Formula; Symmetry; Functional; Result
CaLa₃Ru; Pmmm; DFT (r2SCAN); "interband ε2 (3 eV) 11; interband ε2 (5 eV) 3.7"
Al₂NiSc₃; P4/mmm; DFT (r2SCAN); "interband ε2 (0.5 eV) 50; interband ε2 (0.75 eV) 31; interband ε2 (1 eV) 31; interband ε2 (1.25 eV) 23; interband ε2 (1.5 eV) 24; interband ε2 (2 eV) 20"
Nb4Ir5Ga; Pmmm; DFT (r2SCAN); "interband ε2 (3 eV) 23; interband ε2 (5 eV) 14"
inverse Heusler Fe₂RuSi; -; DFT (r2SCAN); "interband ε2 (0.5 eV) 22; interband ε2 (0.75 eV) 19; interband ε2 (1 eV) 18; interband ε2 (1.25 eV) 28; interband ε2 (1.5 eV) 20; interband ε2 (2 eV) 44"